Simulation summary

crystal & symmetry & functional & remark & result \\
\hline
Be$_2$Ge$_2$Sb$_3$P & C2 & r²SCAN+rVV10 & - & unit-cell volume 367.5 Å³; number of formula units Z 2 \\
ordered GaSe$_{0.5}$S$_{0.5}$ & P3m1 & PBE+D3(BJ) & - & unit-cell volume (8 atoms) 184.7 Å³; volume per atom 23.08 Å³ \\
Cs$_2$PtF$_4$Cl$_2$ & I4/mmm & DFT (r2SCAN) & - & unit-cell volume (18 atoms) 410.1 Å³ \\
gold vanadium antimonide Au$_2$VSb & C2/m & r²SCAN+rVV10 & - & unit-cell volume (Z = 4) 308.5 Å³; volume per atom 19.28 Å³ \\
BaSnAs2 & I4/mcm & r²SCAN+rVV10 & - & unit-cell volume (16 atoms) 449.8 Å³ \\
Be$_2$AsP$_3$ & Imm2 & DFT (r2SCAN) & - & unit-cell volume 197.3 Å³; number of formula units Z 2 \\
LiV2I6 & C2 & r²SCAN+U+rVV10 & - & unit-cell volume (Z = 2) 584.8 Å³ \\
cesium zinc fluoride Cs$_2$ZnF$_4$ & I4/mmm & DFT-PBEsol & - & unit-cell volume (Z = 2) 260.0 Å³ \\
LiCd$_2$In$_5$As$_4$Te$_4$ & P$\bar{4}$2$_1$m & DFT (r2SCAN) & - & unit-cell volume (32 atoms) 996.2 Å³ \\
Nb-W-Ni-Al compound NbWNiAl$_3$ & R3m & hybrid DFT (HSE06) & - & unit-cell volume (hexagonal axes) 253.8 Å³; number of atoms in the cell 18 \\
Ta-Mo-Cu-Al compound Ta$_2$MoCu$_6$Al$_3$ & Cmmm & HSEsol+SOC & - & unit-cell volume (Z = 2) 320.1 Å³; volume per atom 13.34 Å³ \\
WMoAgAl5 & P4/mmm & DFT-PBE & - & unit-cell volume 124.6 Å³; number of atoms in the cell 8; volume per atom 15.57 Å³ \\
aluminum indium nitride Al$_5$InN$_6$ & P31m & DFT-PBE & - & unit-cell volume 136.9 Å³; number of atoms in the cell 12; volume per atom 11.41 Å³ \\
HgSe & P42/mnm & DFT-PBEsol & - & unit-cell volume 243.3 Å³; number of atoms in the cell 8 \\
iron nickel phosphide FeNi$_5$P & P4/mmm & DFT (r2SCAN) & - & unit-cell volume (7 atoms) 78.47 Å³ \\
C40 chromium disilicide & P6$_2$22 & PET-OMAD-S+D3(BJ) (machine-learned potential) & - & unit-cell volume (Z = 3) 101.1 Å³; volume per atom 11.23 Å³ \\
Zn3FeB6O13 & Cm & r²SCAN+U & - & unit-cell volume (Z = 2) 418.6 Å³; volume per atom 9.100 Å³ \\
CSe$_2$ (carbon diselenide) & Pa$\bar{3}$ & DFT (LDA) & - & unit-cell volume 309.7 Å³; number of formula units Z 4; volume per atom 25.81 Å³ \\
barium calcium selenide Ba$_2$CaSe$_3$ & P$\bar{3}$m1 & r²SCAN+rVV10 & - & unit-cell volume (Z = 1) 194.7 Å³; volume per atom 32.45 Å³ \\
NiAsO4·H2O & C2/c & r²SCAN+U & - & unit-cell volume (36 atoms) 356.0 Å³ \\
niobium vanadium oxide Nb$_2$VO$_7$ & Cc & r²SCAN+U+rVV10 & - & unit-cell volume (Z = 4) 450.8 Å³ \\
SiO$_2$ (silica) & Pbca & rigid-ion Morse (force field) & - & unit-cell volume 205.8 Å³; number of atoms in the cell 24 \\
GeSi$_2$C$_3$ & P3m1 & DFT-PBEsol & - & unit-cell volume 130.1 Å³; number of atoms in the cell 12; volume per atom 10.84 Å³ \\
W3Mn3Pt2 & P-6m2 & PET-OMat-S (machine-learned potential) & - & unit-cell volume 111.9 Å³; number of atoms in the cell 8; volume per atom 13.98 Å³ \\
AuSnBO4 & P1 & r²SCAN+rVV10 & - & unit-cell volume 834.4 Å³; number of formula units Z 10 \\
Ti-Ta-Nb-Co compound Ti$_2$TaNbCo$_8$ & R3m & PET-OMat-S (machine-learned potential) & - & unit-cell volume (hexagonal axes, 36 atoms) 447.7 Å³ \\
BAs3N & P1 & DFT (r2SCAN) & - & unit-cell volume (Z = 10) 1156 Å³; volume per atom 23.13 Å³ \\
UIr2Si2 & P4/nmm & MACE-MPA-0 (machine-learned potential) & not the ground state & unit-cell volume 167.9 Å³; number of atoms in the cell 10 \\
TlCoF4 & P4/mbm & r²SCAN+U & - & unit-cell volume (Z = 2) 179.0 Å³ \\
WSTe & R3m & PBE+D3(BJ) & - & unit-cell volume (hexagonal axes) 183.1 Å³; number of formula units Z 3 \\
Zr-Mn-Cu compound Zr$_2$MnCu & Immm & SG4 & - & unit-cell volume 518.3 Å³; number of atoms in the cell 32 \\
CdZnTe2 & R-3m & PET-OMat-S (machine-learned potential) & - & unit-cell volume (hexagonal axes) 317.5 Å³; number of formula units Z 3 \\